DFT results

Y2Cu10Sb2H (#115) / DFT-r2SCAN / unit cell volume (Z = 1) 222.2 Å³
Cs2Te3 (#36) / DFT-r2SCAN / volume of the conventional unit cell (Z = 4) 939.4 Å³
MgTa4Rh5 (#123) / DFT-r2SCAN / cell volume V 155.0 Å³ / number of atoms in the cell 10
CaCo2B2 (Pnma) / DFT-r2SCAN / unit cell volume (20 atoms) 247.4 Å³ / volume per atom 12.37 Å³
CO2 (#167) / rVV10 / unit cell volume (hexagonal axes, Z = 24) 1005 Å³ / volume per atom 13.96 Å³
Sr2CaNAs (#74) / SevenNet-0+D3(BJ) (machine-learned potential) / cell volume V 484.0 Å³ / number of formula units Z 4
AuCoIn (#194) / MACE-MPA-0 (machine-learned potential) / volume of the conventional unit cell (6 atoms) 98.43 Å³
Ba2MgInGe2 (Pmm2) / DFT-PBEsol / conventional cell volume (Z = 1) 181.7 Å³
LiSr2GaAs2F2 (#115) / DFT-r2SCAN / unit cell volume 153.3 Å³ / number of atoms in the cell 8 / volume per atom 19.16 Å³
La3GdO4Br4 (P4mm) / DFT-r2SCAN / cell volume 263.5 Å³ / number of atoms in the cell 12
cinnabar-type HgSe (#154) / optB86b-vdW / volume of the conventional unit cell 158.3 Å³ / number of atoms in the cell 6 / volume per atom 26.39 Å³
Sc2Sb (#129) / DFT-PBEsol / unit cell volume (Z = 2) 134.8 Å³ / volume per atom 22.47 Å³
In2ScB2N5 (#160) / DFT-PBEsol / unit-cell volume (hexagonal axes, Z = 3) 337.7 Å³
Ni2GeSi (#4) / MACE-MPA-0 (machine-learned potential) / cell volume 96.80 Å³ / number of formula units Z 2
CdZn2In2O6 (R3m) / SevenNet-0 (machine-learned potential) / volume of the unit cell (hexagonal axes, Z = 3) 462.6 Å³
CdHgZn2Se4 (#111) / Stillinger-Weber (force field) / volume of the conventional unit cell 201.7 Å³ / number of formula units Z 1 / volume per atom 25.21 Å³